Simulation summary

| compound | space group | case | functional | remark | result |
|---|---|---|---|---|---|
| Mn3NiAl4 | P4/mmm | - | r2SCAN meta-GGA | - | logarithmic volume derivative of the magnetic moment 1.26; inverse volume compressibility 103 GPa |
| LaSeF | P-6m2 | at a temperature of 300 K | r2SCAN meta-GGA | - | frequency below which phonons contribute 50% of κ$_L$ in 100 nm grains 86 cm^-1; frequency below which phonons contribute 90% of κ$_L$ in 100 nm grains 133 cm^-1 |
| CsKTe | R-3m | - | HSE06 hybrid DFT | - | calculated minimum direct energy gap 2.823 eV |
| SrScAg$_2$Ga$_2$ | P-3m1 | - | r2SCAN meta-GGA | - | density ρ 6.093 g/cm³; average nearest-neighbor distance ⟨d$_{NN}$⟩ 2.826 Å; cell length a 4.543 Å; c lattice constant 7.438 Å; average Ag-site bond length (7 nearest neighbors) 2.807 Å |
| Pr2Ti2O5S2 | I4/mmm | - | r2SCAN meta-GGA | - | electron density-of-states effective mass 2.1 m_e; effective DOS N$_c$ (T = 300 K) 7.4e+19 cm^-3; CB1–CB2 separation 0.02 eV; effective mass (holes) 0.70 m_e; valence-band density-of-states effective mass 2.4 m_e; effective density of states in the valence band at 300 K 9.3e+19 cm^-3 |
| yavapaiite-type BaGe(PO$_4$)$_2$ | - | Al dopant on a Ge site | HSE06 hybrid DFT | further charges may be stable | acceptor level (0/-1) above E$_v$ 0.63 eV; acceptor level (0/-1) below E$_c$ 5.90 eV |
| HfPd$_2$Si$_2$ | I4/mmm | - | r2SCAN meta-GGA | - | atomic volume 15.6 Å3/atom |
| Hf on 6H-SiC(000-1) | - | - | r2SCAN meta-GGA | - | interface energy -0.83 J/m² |